crystal, space group, method, remark, result
Ca4Au2Ge, R-3m, PET-OMat-S (machine-learned potential), -, "volume of the unit cell (hexagonal axes, Z = 3) 572.7 Å³"
LaBiCu2O2Te2, P4mm, r2SCAN meta-GGA, -, volume of the unit cell (8 atoms) 160.4 Å³
AuCu2GeTe4, Fmm2, SevenNet-0 (machine-learned potential), -, volume of the unit cell (32 atoms) 901.0 Å³
BiY2FeO6, R3, GGA-PBEsol, not the ground state, volume of the unit cell (hexagonal axes) 411.2 Å³; number of atoms in the cell 30; volume per atom 13.71 Å³
ZrRuRhGa, F-43m, MS0, -, volume of the unit cell 243.8 Å³; number of atoms in the cell 16; volume per atom 15.24 Å³
HfBBi, P-3m1, r²SCAN+D4, -, volume of the unit cell (6 atoms) 113.8 Å³; volume per atom 18.97 Å³
Rb4Co3O8, P-4, r²SCAN+U, -, volume of the unit cell 261.9 Å³; number of formula units Z 1
Hf3Rh2NiGa3, P-62m, GGA-PBEsol, -, volume of the unit cell 142.9 Å³; number of atoms in the cell 9
Rb2U3PuO12, R-3m, r²SCAN+U, -, "volume of the unit cell (hexagonal axes, Z = 3) 1067 Å³"
TaRu3, P63/mmc, GGA-PBE, -, volume of the unit cell 118.5 Å³; number of atoms in the cell 8
MnPt2Cd, P4/mmm, HSE06 hybrid DFT, -, volume of the unit cell (4 atoms) 64.57 Å³; volume per atom 16.14 Å³
ordered Ti0.5Hf0.5GeSi, C2, PET-OMat-S (machine-learned potential), -, volume of the unit cell 194.3 Å³; number of atoms in the cell 12
MoMnP, P21/m, r2SCAN meta-GGA, -, volume of the unit cell (Z = 6) 229.1 Å³
RhGe2, Cmcm, r2SCAN meta-GGA, -, volume of the unit cell (Z = 4) 197.0 Å³
SrCa3O4, Cmmm, r2SCAN meta-GGA, -, volume of the unit cell 234.1 Å³; number of formula units Z 2
Hf2ZrTiN4, P4mm, GGA-PBEsol, -, volume of the unit cell 88.61 Å³; number of atoms in the cell 8
Nb3Mn2Pd, P4/mmm, BLYP, -, volume of the unit cell 95.05 Å³; number of atoms in the cell 6
Ti3NbAl2C2, P3m1, GGA-PBE, -, volume of the unit cell 113.1 Å³; number of atoms in the cell 8; volume per atom 14.13 Å³
Cd2Ti4N3, P-3m1, r2SCAN meta-GGA, -, volume of the unit cell 114.6 Å³; number of atoms in the cell 9
Zn2SiS4, I-42d, GGA-PBEsol, -, volume of the unit cell 548.5 Å³; number of atoms in the cell 28; volume per atom 19.59 Å³
SrAg2PbS4, I-42m, HISS, "doubtful: the cells may differ in a second way, such as a distortion that only some of them made, so their differences needn't come from the stated change", volume of the unit cell 375.5 Å³; number of formula units Z 2; volume per atom 23.47 Å³
Rb4MgF6, R-3c, r²SCAN+rVV10, -, volume of the unit cell (hexagonal axes) 1208 Å³; number of formula units Z 6
GeNb3C3Sn, R3m, r2SCAN meta-GGA, -, volume of the unit cell (hexagonal axes) 394.7 Å³; number of formula units Z 3
RbVOBr4, C2, HSE06 hybrid DFT, -, volume of the unit cell 468.2 Å³; number of formula units Z 2
SiGeCO6, P2, GGA-PBE, -, volume of the unit cell (Z = 1) 112.5 Å³; volume per atom 12.50 Å³
SmMnO3, R-3, r²SCAN+U, -, volume of the unit cell (hexagonal axes) 346.5 Å³; number of formula units Z 6
NaBiGe2Cl14, P-31c, vdW-DF-cx, -, volume of the unit cell 1181 Å³; number of atoms in the cell 36
Ni3Sn-type Ni3In, -, r2SCAN meta-GGA, -, volume of the unit cell 101.3 Å³; number of atoms in the cell 8
AgAlTe2, P-4m2, HSE06 hybrid DFT, -, volume of the unit cell (Z = 1) 123.1 Å³
CoZnO2, P-6m2, MACE-MPA-0 (machine-learned potential), -, volume of the unit cell 47.26 Å³; number of atoms in the cell 4
HfSe4, P4/mcc, r²SCAN+SOC, -, volume of the unit cell (10 atoms) 248.6 Å³; volume per atom 24.86 Å³
InAl3BAs5, R3m, PET-OMat-S (machine-learned potential), -, volume of the unit cell (hexagonal axes) 683.6 Å³; number of atoms in the cell 30